* Fe (space group Fm-3m): SCAN unit cell volume (4 atoms) 39.35 Å³
* Co2 Cu1 Pt1 (space group No. 47): PET-OMat-S (machine-learned potential) unit cell volume 49.89 Å³, number of atoms in the cell 4
* Br1 Cl3 Cs1 Na2 Rb1 (space group No. 8): PET-MAD-S 1.6 (machine-learned potential) unit cell volume 512.0 Å³, number of atoms in the cell 16
* Cd2 Hg1 Te3 (space group No. 119): revPBE unit cell volume 452.2 Å³, number of atoms in the cell 12
* Co2 Fe8 Si1 Sn1 (space group No. 139): HSE06 unit cell volume 310.4 Å³, number of formula units Z 2
* Li2SiSe3 (space group Cmc21): r2SCAN+rVV10 unit cell volume (Z = 4) 543.8 Å³
* C2 Si1 Ti3 (space group No. 194): r2SCAN unit cell volume (Z = 2) 144.1 Å³
* Co2 Sc2 Zn1 (space group No. 71): PET-OMat-S (machine-learned potential) unit cell volume (10 atoms) 157.6 Å³, volume per atom 15.76 Å³
* Al4 S1 Se1 Te2 (space group No. 156): optB88-vdW unit cell volume 223.8 Å³, number of formula units Z 1
* YRhO3 (space group Cmcm): r2SCAN+rVV10 unit cell volume (20 atoms) 221.4 Å³
* Ga1 Sc1 Se4 Tl2 (space group No. 10): PBEsol unit cell volume 197.0 Å³, number of formula units Z 1
* As1 Cl1 O1 (space group No. 14): r2SCAN unit cell volume 249.1 Å³, number of atoms in the cell 12
* K2IBr (space group Pmmn): r2SCAN+rVV10 unit cell volume 311.8 Å³, number of formula units Z 2
* N2 Ta1 W1 (space group No. 31): PBEsol unit cell volume 97.31 Å³, number of atoms in the cell 8
* Br1 Cl1 H2 Si2 (space group No. 6): optB86b-vdW unit cell volume (6 atoms) 128.8 Å³
* Na2 Sb2 Se1 Te3 (space group No. 6): PBEsol unit cell volume 235.4 Å³, number of atoms in the cell 8
* Ti3S3Se2Te (space group P3m1): optPBE-vdW unit cell volume 201.8 Å³, number of atoms in the cell 9
* S1 Sc2 Te1 (space group No. 194): MACE-MPA-0 (machine-learned potential) unit cell volume 169.8 Å³, number of formula units Z 2, volume per atom 21.22 Å³
* W2MoS5Te (space group Cm): rVV10 unit cell volume (Z = 2) 364.3 Å³
* La2CdPdO6 (space group P21/c): r2SCAN unit cell volume 271.2 Å³, number of atoms in the cell 20
* InAl2As3 (space group I-4m2): r2SCAN unit cell volume (Z = 2) 295.0 Å³, volume per atom 24.59 Å³
* MoAs2 (space group P63/mmc): PBEsol unit cell volume 111.4 Å³, number of atoms in the cell 6
* K2 Pb1 Si1 Te4 (space group No. 12): PBE unit cell volume (Z = 2) 548.7 Å³, volume per atom 34.29 Å³
* Ge1 S2 Se2 Sn1 (space group No. 8): r2SCAN+D3(BJ) unit cell volume 274.9 Å³, number of formula units Z 2, volume per atom 22.91 Å³